Simulation summary

Formula  Space group  Case  Method  Remark  me* [m_e]
ordered Hf₀.₅Ti₀.₅O₂  P2/c, #13  -  PBEsol  doubtful: the cells may differ in a second way, such as a distortion that only some of them made, so their differences needn't come from the stated change  2.03
magnesium aluminum chromium oxide Mg₁₄AlCrO₁₆  Pmmm, #47  -  r2SCAN+U  -  0.67
WMo2S5Te  Cm  sheet, 1 layer  vdW-DF-cx  -  0.50
nickel chromium oxide NiCr₅O₉  P-3, #147  -  r2SCAN+U  -  3.70
C₁₄H₁₂N₄  P-1, #2  -  r2SCAN+rVV10  -  4.90
zinc indium selenide Zn₂In₂Se₅  R3m, #160  -  r2SCAN+rVV10  -  0.09
zinc tin trioxide  Amm2, #38  -  vdW-DF-cx  -  0.24
EuHfO₈P₂  C2/m, #12  -  r2SCAN  -  1.40
AlGaMgS₃Te  P1, #1  -  SCAN+rVV10  -  0.32
Br₈Ge₂KSc  P-1, #2  -  r2SCAN+rVV10  -  1.50
dysprosium(III) iodate  P2₁/c, #14  -  r2SCAN  -  2.20
BrCl₅Cs₆  C2/m, #12  -  r2SCAN+rVV10  -  0.41
Rb-Au-Bi compound Rb₂AuBi  Cmcm, #63  -  WC  -  0.20
AuIrO₈S₂  C2/m, #12  -  r2SCAN  -  0.91
rubicline (AlO₈RbSi₃)  -  -  r2SCAN  -  0.50
lanthanum aluminum phosphide La₂AlP₃  C2/c, #15  -  r2SCAN  -  0.94